First-principles data

compound	symmetry	method	remark	ΔHf [eV/atom]	experimental value
SnHfSe₄	P4̄2c	vdW-DF2	doubtful: it includes the strain energy of another functional's geometry	-0.62	-
AlB2-type HfB₂	-	PET-OMat (a learned potential that was trained on PBE), at its own relaxed structure and not DFT's	-	-1.00	formation enthalpy -326.4 kJ/mol
Tl₂MnSnTe₄	I4̄2m	MACE-MPA-0 (machine-learned potential)	-	-0.27	-
Sc₄RuCu₂Al	R3̄m	r²SCAN	-	-0.43	-
Ra₂HgF₈	Immm	r²SCAN	-	-2.71	-
HfCuIn	P6₃mc	HSE06	-	-0.21	-
Li₃Cu₂PtO₆	C2/m	r²SCAN	-	-1.26	-
Mn₂OsN	P6̄m2	r²SCAN	-	-0.22	-